Computed values

Co2 Ge1 Ru2 Si1 in P4mm by HISS (remark: doubtful: the cell isn't fully relaxed) -> conventional cell volume 93.03 Å³, number of formula units Z 1, volume per atom 15.50 Å³
V2Se in P4/nmm by rev-vdW-DF2 -> conventional cell volume (Z = 2) 94.24 Å³, volume per atom 15.71 Å³
Pb₃Cd₂S₅ (lead cadmium sulfide) in I4/mmm by r²SCAN -> conventional cell volume 486.2 Å³, number of formula units Z 2, volume per atom 24.31 Å³
Sc-Pt-Al compound Sc₂Pt₂Al in C2/m by r²SCAN -> conventional cell volume (20 atoms) 363.4 Å³
Ir-Ag compound Ir₅Ag in P4/mmm by PET-OMat-S (machine-learned potential) -> conventional cell volume (Z = 1) 90.17 Å³
Cs1 O2 Sb1 in C2/c by r²SCAN+rVV10 -> conventional cell volume 369.0 Å³, number of atoms in the cell 16
Y₃GaSe₂ (yttrium gallium selenide) in Immm by PBEsol -> conventional cell volume (Z = 2) 283.4 Å³, volume per atom 23.61 Å³
Ca4Cl5F3 in P-43m by PET-MAD-S 1.6 (machine-learned potential) -> conventional cell volume (12 atoms) 252.7 Å³, volume per atom 21.05 Å³
Mo1 Nb1 S1 Se3 in P3m1 by r²SCAN+rVV10 -> conventional cell volume 124.5 Å³, number of formula units Z 1, volume per atom 20.75 Å³
Ba3Y2O5Se in P4/mmm by r²SCAN -> conventional cell volume (Z = 1) 223.5 Å³
Al3 As1 In1 P3 in Pm by r²SCAN -> conventional cell volume (8 atoms) 178.2 Å³
palladium chloride in R3m by PBE -> conventional cell volume (hexagonal axes, Z = 18) 1893 Å³
SnPbCl₄ (tin lead chloride) in P1̄ by PBEsol -> conventional cell volume 340.5 Å³, number of formula units Z 2, volume per atom 28.38 Å³
indium(III) nitride by PBEsol -> conventional cell volume (Z = 2) 61.97 Å³
ZrAuF6 in Fm-3m by SevenNet-l3i5 (machine-learned potential) -> conventional cell volume 649.5 Å³, number of formula units Z 4
NaPd2 in Fd-3m by r²SCAN -> conventional cell volume (24 atoms) 424.8 Å³
Li₄WO₅ (lithium tungsten oxide) in P1̄ by r²SCAN -> conventional cell volume 176.8 Å³, number of formula units Z 2, volume per atom 8.840 Å³
Ca₃Ga₂O₆ (calcium gallium oxide) in I4/mmm by r²SCAN -> conventional cell volume 268.8 Å³, number of formula units Z 2
Mg2FeIr5B2 in P4/mbm by r²SCAN -> conventional cell volume (20 atoms) 256.2 Å³
Na3LiF4 in Pm-3m by HSEsol -> conventional cell volume (8 atoms) 89.52 Å³
Br1 Cl4 I1 Rb2 Se1 in I4mm by PBEsol -> conventional cell volume (18 atoms) 551.8 Å³, volume per atom 30.66 Å³
In4GaAs2Sb3 in I-4m2 by PBE -> conventional cell volume 646.8 Å³, number of atoms in the cell 20
Co1 Ni1 Ru2 Si4 Sr4 in I4̄2m by HSE12s -> conventional cell volume 575.1 Å³, number of atoms in the cell 24
Cl1 Ga1 S1 in P2₁/m by PET-OMat-S+D3(BJ) (machine-learned potential) -> conventional cell volume (6 atoms) 144.3 Å³